DFT results

Formula	Symmetry	Case	Theory	Result
tetragonal SnBaRb2Po4	I-42m	-	HSE06	calculated band-gap energy 1.27 eV
orthorhombic CuIrB	Fdd2	-	r2SCAN	volumetric mass density 12.62 g/cc; decomposition energy ΔEd (compound minus competing phases) -40 meV atom⁻¹; cohesive energy Ec 5.95 eV atom⁻¹; Fermi-level density of states 0.16 per eV per atom
monoclinic LiNa2PO4	Pc	-	G0W0 with the Bethe-Salpeter equation (from r2SCAN)	energy of the lowest-lying direct excitonic state at the G₀W₀+BSE level 7.28 eV; calculated binding energy of the exciton associated with the optical gap 1.22 eV
NbV2	Fd-3m	-	PBE	volumetric mass density 7.07 g/cc; cohesive energy Ec 5.96 eV atom⁻¹; Fermi-level density of states 1.91 per eV per atom
rhombohedral UBe2O5	R-3m	-	r2SCAN+rVV10	volumetric mass density 6.15 g/cc; decomposition energy ΔEd (compound minus competing phases) 199 meV atom⁻¹; cohesive energy Ec 6.44 eV atom⁻¹
trigonal Sn2CuAu	P-3m1	-	PET-MAD-S 1.6 (machine-learned potential)	incompressibility 82 GPa
hexagonal MoLiKO4	P6_3	-	r2SCAN	volumetric mass density 2.84 g/cc; decomposition energy ΔEd (compound minus competing phases) 12 meV atom⁻¹; cohesive energy Ec 5.07 eV atom⁻¹
orthorhombic Ir2Ni4NbTa	Amm2	-	r2SCAN	volumetric mass density 14.12 g/cc; cohesive energy Ec 6.36 eV atom⁻¹; Fermi-level density of states 0.32 per eV per atom
monoclinic ZrHfAs2Br2	P2/m	ultrathin sheet, 2-layer stack	PBE+D3(BJ)	cleavage energy 0.47 J m-2
BaCuGe	P63/mmc	-	phonons alone in PBEsol, at 300 K	electron mean free path at 300 K 4.2 nm
tetragonal ordered Sr0.5Ca0.5F2	I4_1/amd	-	r2SCAN	net spin moment 0.00 μB per atom
tetragonal WRuN	P4/nmm	-	PBEsol	formation energy from the elements -0.14 eV atom⁻¹